Calculated properties

[DFT-r2SCAN] Ba2Cu2O5 (Pna2_1, No. 33) (remark: signs depend on the cell's orientation): Pockels coefficient (r33) = 5.98 pm/V, Pockels coefficient (r23) = 0.37 pm/V, Pockels coefficient (r42) = 0.25 pm/V, Pockels coefficient (r51) = -0.25 pm/V, Pockels coefficient (r13) = 0.10 pm/V
[r²SCAN+rVV10] 3R-Nb2CS2: highest mode slope = 5.4 cm-1/GPa, highest mode Gruneisen parameter = 0.51, least Gruneisen parameter of modes from 50 cm-1 = 0.28, bulk modulus = 53 GPa